r²SCAN+rVV10 predicts that cubic magnesium ditelluride (100) with a hexagonal cadmium selenide (10-10) overlayer has a work of separation of 0.412 J/m², a shortest distance across of 2.77 Å and an interface dipole of 0.302 eV. r²SCAN+rVV10 gives rhombohedral RbLaO2 (0001) with a cubic aluminum phosphide (111)A overlayer, lattice match 3 a work of separation of 0.280 J/m², a shortest distance across of 3.59 Å and an interface dipole of 1.50 eV. r²SCAN+rVV10 gives rhombohedral bismuth (0001) with a tetragonal iron platinum (101) overlayer a work of separation of 1.22 J/m², a shortest distance across of 2.83 Å and a contact potential of 0.66 eV. r²SCAN+rVV10 gives tetragonal magnesium hydride (110) with a tetragonal iron platinum (001) overlayer, lattice match 3 (remark: this method failed a lab check: work of separation) a work of separation of 1.99 J/m². r²SCAN+rVV10 gives tetragonal copper gallium sulfide (103) with an orthorhombic barium metasilicate (001) overlayer a work of separation of 0.775 J/m², a shortest distance across of 1.91 Å and an interface dipole of -2.87 eV. r²SCAN+rVV10 gives cubic aluminum antimonide (110) with a rhombohedral Ba3Nb2O8 (01-15) overlayer a work of separation of 0.968 J/m², a shortest distance across of 1.78 Å and an interface dipole of -1.27 eV. r²SCAN+rVV10 gives Fm-3m Au(110) on P-4m2 InGaP2(100) [zincblende (110)] (remark: this method failed a lab check: work of separation) a work of separation of 1.63 J/m². r²SCAN+rVV10 predicts that orthorhombic CaAg (010) with a cubic lithium (110) overlayer, lattice match 3 has a work of separation of 0.920 J/m², a shortest distance across of 2.84 Å and a contact potential of 0.486 eV. r²SCAN+rVV10 predicts that R32 Ni3S2(10-11) on Pnma NiGe(011), fit 2 has a work of separation of 1.39 J/m², a shortest distance across of 2.30 Å and a contact potential of -0.0449 eV. r²SCAN+rVV10 gives cubic aluminum antimonide (110) with a cubic silver (111) overlayer (remark: this method failed a lab check: work of separation) a work of separation of 1.20 J/m². r²SCAN+rVV10 gives hexagonal InGaO3 (0001) with a cubic YPt3 (111) overlayer (remark: this method failed a lab check: work of separation) a work of separation of 1.98 J/m². r²SCAN+rVV10 predicts that orthorhombic ScAlN2 (100) [wurtzite (11-20)] with a hexagonal aluminum nitride (10-10) overlayer has a work of separation of 2.06 J/m², a shortest distance across of 1.88 Å and an interface dipole of 0.732 eV. r²SCAN+rVV10 predicts that trigonal Ag2BaS2 (10-11) with an orthorhombic AlInN2 (110) [wurtzite (10-10)] overlayer has a work of separation of 1.10 J/m², a shortest distance across of 2.22 Å and an interface dipole of 0.90 eV. r²SCAN+rVV10 predicts that cubic barium stannate (100) with a monoclinic Ag2ZnSiS4 (010) overlayer has a work of separation of 0.898 J/m², a shortest distance across of 1.97 Å and an interface dipole of 1.13 eV. r²SCAN+rVV10 predicts that cadmium (0001) on a zirconium nitride (110) substrate has a work of separation of 1.98 J/m², a work of adhesion (at most twice the metal's surface energy) of 0.919 J/m², a contact angle of 0 degrees and a spacing of 2.49 Å. r²SCAN+rVV10 gives silicon carbide (110) [F-43m] with an orthorhombic yttrium chromite (100) overlayer a work of separation of 3.54 J/m², a shortest distance across of 1.67 Å and an interface dipole of -1.91 eV. r²SCAN+rVV10 predicts that rhombohedral ZnPtF6 (12-32) with a hexagonal boron nitride (0001) overlayer has a work of separation of 0.232 J/m², a shortest distance across of 2.55 Å and an interface dipole of -0.760 eV. r²SCAN+rVV10 predicts that tetragonal tin dioxide (100) with an orthorhombic nickel monoboride (111) overlayer, lattice match 2 (remark: this method failed a lab check: work of separation) has a work of separation of 1.70 J/m². r²SCAN+rVV10 predicts that Tl(0001) on Mo2C(101) (ζ-Fe2N structure) has a work of separation of 1.92 J/m² and a spacing of 2.13 Å. r²SCAN+rVV10 predicts that cubic titanium nitride (100) with a tetragonal dihafnium silicide (001) overlayer has a work of separation of 3.36 J/m², a shortest distance across of 2.21 Å and a contact potential of 1.40 eV. r²SCAN+rVV10 predicts that trigonal magnesium iodide (0001) with a cubic zinc thioaluminate (111) overlayer has a work of separation of 0.39 J/m², a shortest distance across of 2.66 Å and an interface dipole of 1.13 eV. r²SCAN+rVV10 gives cubic germanium telluride (110) with a trigonal hafnium ditelluride (0001) overlayer (remark: this method failed a lab check: work of separation) a work of separation of 0.28 J/m². r²SCAN+rVV10 predicts that trigonal hafnium disulfide (0001) with a tetragonal hafnium silicate (101) overlayer has a work of separation of 0.499 J/m², a shortest distance across of 2.78 Å and an interface dipole of 0.729 eV. r²SCAN+rVV10 predicts that P4/nmm InBi(001) on Fm-3m SrS(100) (remark: this method failed a lab check: work of separation) has a work of separation of 0.293 J/m². r²SCAN+rVV10 predicts that P42/mnm ZnF2(100) on P42/mnm SnO2(100), fit 2 has a work of separation of 2.39 J/m², a shortest distance across of 1.93 Å and an interface dipole of -0.0426 eV. r²SCAN+rVV10 predicts that tetragonal platinum(II) sulfide (101) with a cubic lead (100) overlayer (remark: this method failed a lab check: work of separation) has a work of separation of 1.45 J/m². r²SCAN+rVV10 predicts that aluminum (111) on a B-terminated rhenium diboride (0001) substrate has a work of separation of 2.08 J/m², a work of adhesion (at most twice the metal's surface energy) of 2.06 J/m² and a spacing of 1.71 Å. r²SCAN+rVV10 gives hexagonal zinc sulfide (0001)A [4H polytype] with a cubic lead selenide (111) overlayer, lattice match 2 a work of separation of 0.305 J/m², a shortest distance across of 2.40 Å and an interface dipole of -0.388 eV. r²SCAN+rVV10 predicts that Ru(0001) on W2C(111) (ζ-Fe2N structure) (remark: this method failed its lab check) has a work of separation of 4.38 J/m², a work of adhesion (at most twice the metal's surface energy) of 4.38 J/m² and a contact angle of 69 degrees. r²SCAN+rVV10 predicts that rhombohedral Ba3W2O9 (01-12) with a cubic gallium antimonide (110) overlayer has a work of separation of 0.491 J/m², a shortest distance across of 2.05 Å and an interface dipole of 1.25 eV. r²SCAN+rVV10 predicts that orthorhombic calcium stannate (010) with a cubic strontium titanate (100) overlayer has a work of separation of 2.93 J/m², a shortest distance across of 1.93 Å and an interface dipole of 1.65 eV. r²SCAN+rVV10 gives hexagonal tungsten disulfide (0001) with a rhombohedral yttrium oxyfluoride (0001) overlayer a work of separation of 0.276 J/m², a shortest distance across of 3.00 Å and an interface dipole of 0.0278 eV.